DFT results

Task: estimate the LDA result for 3R-GaSe.
Answer: unit cell volume (hexagonal axes, Z = 6) 284.1 Å³

Q: What does HSE06 give for Zr2Ni2Cu (C2/c)?
A: The unit cell volume is 308.5 Å³ and the number of formula units Z is 4.

Task: estimate the PBEsol result for Ag2TlGaSSe3 (No. 1).
Answer: unit cell volume 203.0 Å³, number of formula units Z 1 and volume per atom 25.38 Å³

Task: estimate the PBEsol result for Ca4Ir (No. 141).
Answer: unit cell volume 646.3 Å³ and number of atoms in the cell 20

Q: What does r²SCAN give for YCu2Sn2 (No. 12)?
A: The unit cell volume is 202.9 Å³, the number of atoms in the cell is 10 and the volume per atom is 20.29 Å³.

Q: What does r2SCAN+rVV10 give for TlAgCdSe2 (No. 26)?
A: The unit cell volume (Z = 4) is 518.4 Å³.

Task: estimate the r2SCAN+rVV10 result for K2EuP2S7 (No. 5).
Answer: unit cell volume 1251 Å³, number of formula units Z 4 and volume per atom 26.07 Å³

Q: What does r2SCAN+rVV10 give for Cu3Nb2N3S (No. 1)?
A: The unit cell volume (Z = 8) is 860.4 Å³ and the volume per atom is 11.95 Å³.

Q: What does MACE-MPA-0 (machine-learned potential) give for WN (P63mc)?
A: The unit cell volume (4 atoms) is 48.09 Å³.

Q: What does r²SCAN give for SrCu2TiS4 (No. 23)?
A: The unit cell volume is 340.0 Å³ and the number of formula units Z is 2.

Task: estimate the PBEsol result for SrLaAgCu (No. 216).
Answer: unit cell volume 407.9 Å³, number of atoms in the cell 16 and volume per atom 25.50 Å³

Q: What does r²SCAN give for Ni16Ge15Te (No. 38)?
A: The unit cell volume is 896.0 Å³, the number of formula units Z is 2 and the volume per atom is 14.00 Å³.

Task: estimate the r²SCAN result for SbAsSe3 (No. 160).
Answer: unit cell volume (hexagonal axes, 15 atoms) 391.1 Å³ and volume per atom 26.07 Å³

Task: estimate the PET-OMAD-S (machine-learned potential) result for Mg4Te3Se (No. 25).
Answer: unit cell volume 251.0 Å³ and number of atoms in the cell 8

Q: What does PBE give for 15R-ZnS (R3m)?
A: The unit cell volume (hexagonal axes) is 605.7 Å³ and the number of atoms in the cell is 30.

Q: What does AM05 give for HfGeO4 (P-421m)?
A: The unit cell volume is 131.1 Å³ and the number of atoms in the cell is 12.

Task: estimate the r²SCAN result for Dy2O2S (No. 164).
Answer: unit cell volume 81.65 Å³ and number of formula units Z 1

Q: What does PBE give for Ti2HfVSi8 (C222)?
A: The unit cell volume (24 atoms) is 345.4 Å³.

Task: estimate the GFN1-xTB (tight binding) result for YGa3N4 (No. 25).
Answer: unit cell volume 97.17 Å³, number of atoms in the cell 8 and volume per atom 12.15 Å³

Q: What does PBEsol give for Nb2Ru3 (I4/mmm)?
A: The unit cell volume (Z = 2) is 153.2 Å³ and the volume per atom is 15.32 Å³.

Q: What does PBEsol give for BaCu2BiSb (No. 59)?
A: The unit cell volume (10 atoms) is 237.5 Å³.

Task: estimate the r²SCAN result for Ba2Pt6AlP (No. 166).
Answer: unit cell volume (hexagonal axes, 30 atoms) 632.4 Å³

Task: estimate the SevenNet-0 (machine-learned potential) result for VCoSi (No. 62).
Answer: unit cell volume 144.9 Å³ and number of formula units Z 4

Q: What does SevenNet-0 (machine-learned potential) give for MgSnO3 (No. 12)?
A: The unit cell volume is 255.0 Å³ and the number of atoms in the cell is 20.